Calculated properties

Rb3GaO3 (#12) by HSE → total magnetization 0.00 μB per formula unit
Mg2NiN2 (Fmmm) by r²SCAN → total magnetic moment per formula unit 0.00 μB
CoPtGa2O6 (Ibca) by r2SCAN+U → net magnetic moment 0.00 μB/formula unit
Co2AlO4 (#227) by GGA-PBE (remark: another spin order may be lower) → total magnetization 7.00 μB per formula unit
CaFeAl4 (Pmma) by r²SCAN → total magnetic moment 0.00 μB per formula unit
Sr2BiFeO6 (C2/m) by r2SCAN+U → net moment 0.00 μB/formula unit
SnNb16V15O80 (#8) by r²SCAN (remark: the magnetic order is undecided) → magnetic moment 0.75 μB/formula unit
Nd7Pt3 (P63mc) by r²SCAN (remark: 4f moments left out) → total spin moment 0.00 μB per formula unit
Sr2MnCuSi2 (#129) by r²SCAN → total magnetic moment 0.00 μB/formula unit
bismuth triiodide (#62) by r2SCAN+D4 → total spin moment per formula unit 0.00 μB
fluorite-type SrCl2 (Fm-3m) by rev-vdW-DF2 → magnetic moment 0.00 μB/formula unit
Pb17BiTi6O36 (#8) by r2SCAN+rVV10 → total spin moment 0.00 μB/formula unit
YCr (#191) by r²SCAN → total magnetic moment 0.00 μB/formula unit
BaMg30FeO32 (#123) by r2SCAN+U → net moment 4.00 μB/formula unit
Ba5Ta4O15 (#12) by HSE → net moment per formula unit 0.00 μB
Sr3ScInSb4 (#10) by r²SCAN → total spin moment per formula unit 0.00 μB
Ga2O2(SeO3) (P21/c) by r2SCAN+rVV10 → magnetic moment per formula unit 0.00 μB
CsSr3Pd8Ge2As6 (P4/mmm) by GGA-PBEsol → total magnetic moment 0.00 μB/formula unit
frankdicksonite (barium fluoride) by r²SCAN → total magnetic moment 0.00 μB/formula unit
NbMnPtAl (#216) by r2SCAN+rVV10 (remark: another spin order may be lower) → total spin moment 2.63 μB per formula unit
Gd(NO3)(OH)2 (#4) by BLYP (remark: in its own antiferromagnetic order) → total spin moment 0.00 μB per formula unit
WMoCo6 (P-6m2) by DFT-LDA (remark: other calculations of this phase find no net moment) → magnetic moment 1.19 μB/formula unit
Ca24Mg7PtO32 (#12) by PBE0 → total magnetic moment per formula unit 0.00 μB
UPd5Al2 (#139) by HSE → total spin moment 2.07 μB/formula unit